Calculated properties

crystal  space group  method  result
Ca2AuBi  Fm-3m  PET-OMat-S (machine-learned potential)  volume of the conventional unit cell (16 atoms) 445.5 Å³
AuMoN2  P63/mmc  PBEsol  conventional cell volume 94.24 Å³; number of formula units Z 2
Zn3Sn3SbP5  Cm  r²SCAN  unit cell volume 574.7 Å³; number of atoms in the cell 24
Ti5O9  P-1  r2SCAN+U  volume of the conventional unit cell 299.6 Å³; number of formula units Z 2; volume per atom 10.70 Å³
WSiO4  Pnc2  PBE  conventional cell volume 114.5 Å³; number of atoms in the cell 12
Cd3HgS2Se2  R3m  Stillinger-Weber (force field)  unit cell volume (hexagonal axes, 24 atoms) 631.0 Å³
YAuSi  P6_3mc  MACE-MPA-0 (machine-learned potential)  unit cell volume 123.6 Å³; number of formula units Z 2; volume per atom 20.60 Å³
Ba2Zr7O16  R-3  r²SCAN  volume of the unit cell (hexagonal axes) 988.5 Å³; number of formula units Z 3; volume per atom 13.18 Å³
VGa4  Im-3m  r²SCAN  cell volume (Z = 2) 190.6 Å³
AlTaO4  I-4m2  PBE  volume of the unit cell 141.2 Å³; number of atoms in the cell 12
Hf3Ge2  P4/mbm  PBEsol  unit cell volume 183.2 Å³; number of formula units Z 2
Cu3Te2  P4mm  r2SCAN+rVV10  cell volume (5 atoms) 96.15 Å³
NaCoTaS3  P3m1  r²SCAN  volume of the conventional unit cell 106.0 Å³; number of atoms in the cell 6
Ni3Ag5  Cmmm  r²SCAN  unit cell volume 235.2 Å³; number of formula units Z 2
ZrRuPtZn  F-43m  r²SCAN  unit-cell volume (16 atoms) 252.0 Å³; volume per atom 15.75 Å³
Zn3CdSi4As6Sb2  P1  PBEsol  volume of the conventional unit cell 373.8 Å³; number of atoms in the cell 16; volume per atom 23.37 Å³